Calculated properties

r²SCAN + spin-orbit coupling gives free holes in Zn4(P2S6)3 (C2/m) a peak τ-scaled power factor σS²/τ at 300 K of 8.1 ×10¹⁰ W/(m K² s), a peak τ-scaled power factor σS²/τ at 600 K of 12 ×10¹⁰ W/(m K² s) and a peak τ-scaled power factor σS²/τ at 900 K of 13 ×10¹⁰ W/(m K² s). GGA-PBEsol predicts that a neutral Ti vacancy (site 2 of 3) in Ti3TaAl8 (Amm2) (36-atom cell) has a DOS within ~0.4 eV of E_F of 0.469 states/eV per atom.